formula & symmetry & functional & result \\
\hline
I-42d SiO2(001) on F-43m GaAs(100) & - & r2SCAN+rVV10 with HSE06 band edges & valence band offset ΔE$_{v}$ (positive if lower in the substrate) -3.99 eV; conduction band offset ΔE$_{c}$ (positive if lower in the substrate) 2.53 eV \\
Zr$_{5}$C$_{3}$As$_{2}$ & R$\bar{3}$m, rhombohedral & phonons alone in r2SCAN, at 300 K & electron mean free path λ (300 K) 4.8 nm; phonon contribution to the electrical resistivity at room temperature 35.12 μΩ cm \\